We ran DFT-r2SCAN on Sr$_2$Ni$_4$GaGe$_3$ (P$\bar{4}$m2) and found that its elastic shear modulus is 40.4 GPa, its elastic modulus (E) is 106 GPa, its Poisson's ratio is 0.31, its theoretical density is 6.70 g/cm^3, its incompressibility K is 93.5 GPa and its universal anisotropy is 0.77.

We ran DFT-r2SCAN on Zr$_3$BBi (Cmcm) and found that its elastic shear modulus is 72.9 GPa, its elastic modulus (E) is 181 GPa, its Poisson's ratio is 0.24, its theoretical density is 8.08 g/cm^3, its incompressibility K is 116 GPa and its universal anisotropy is 0.48.

When NaAlSi$_2$O$_6$ jadeite is calculated with DFT-r2SCAN, the elastic shear modulus is 88 GPa and the elastic modulus (E) is 219 GPa. When NaAlSi2O6 (C2/c) is measured, the shear modulus is 84 GPa (clinopyroxene).

We ran DFT-r2SCAN on orthorhombic PrPd2Ga (No. 62) and found that its elastic shear modulus is 33.8 GPa, its elastic modulus (E) is 91.6 GPa, its Poisson's ratio is 0.36, its theoretical density is 9.05 g/cm^3, its incompressibility K is 106 GPa and its universal anisotropy is 0.40.

When SrGeO$_2$S (Cmcm) is calculated with DFT-r2SCAN, the elastic shear modulus is 29.4 GPa, the elastic modulus (E) is 76.4 GPa, the Poisson's ratio is 0.30, the theoretical density is 4.16 g/cm^3, the incompressibility K is 54.7 GPa and the universal anisotropy is 3.7.

When C$_{11}$H$_{14}$BrNO$_3$S (P$\bar{1}$) is calculated with r²SCAN+rVV10, the elastic shear modulus is 4.9 GPa, the elastic modulus (E) is 12.9 GPa, the Poisson's ratio is 0.31, the theoretical density is 1.73 g/cm^3, the incompressibility K is 11.0 GPa and the universal anisotropy is 2.5.

When Ni$_5$CuZn$_3$ (P$\bar{6}$2m) is calculated with DFT-r2SCAN, the elastic shear modulus is 56.3 GPa, the elastic modulus (E) is 152 GPa, the Poisson's ratio is 0.35, the theoretical density is 8.94 g/cm^3, the incompressibility K is 174 GPa and the universal anisotropy is 0.79.

When Al$_{31}$VO$_{48}$ (R3) is calculated with DFT-r2SCAN, the elastic shear modulus is 159 GPa and the elastic modulus (E) is 394 GPa.

When CsY$_3$Ga$_2$Te$_4$ (P2/m) is calculated with r²SCAN+rVV10, the elastic shear modulus is 15 GPa and the elastic modulus (E) is 38 GPa.

We ran r²SCAN+rVV10 on GeAs$_2$Te$_4$ (R$\bar{3}$m) and found that its elastic shear modulus is 28.1 GPa, its elastic modulus (E) is 68.3 GPa, its Poisson's ratio is 0.22, its theoretical density is 6.32 g/cm^3, its incompressibility K is 36.8 GPa and its universal anisotropy is 1.7. Experimentally, GeAs2Te4 (R-3m) has a density of 6.26 g/cm³ (trigonal, X-ray density).

We ran r²SCAN+rVV10 on NdSCl (P21/c) and found that its elastic shear modulus is 22 GPa and its elastic modulus (E) is 57 GPa.

We ran DFT-r2SCAN on NiRhP (P4/nmm) and found that its elastic shear modulus is 89.0 GPa, its elastic modulus (E) is 237 GPa, its Poisson's ratio is 0.33, its theoretical density is 9.00 g/cm^3, its incompressibility K is 234 GPa and its universal anisotropy is 0.21.